Cu3NiO6 [Cmmm] by DFT-r2SCAN => energy of formation -0.64 eV per atom
PbCr5S8 [C2/m] by DFT-r2SCAN => energy of formation -0.99 eV per atom
Cu3VO4 [P-3m1] by r2SCAN+D3(BJ) => energy of formation -1.34 eV per atom
SrAuAs [P63/mmc] by DFT-r2SCAN => energy of formation -1.06 eV per atom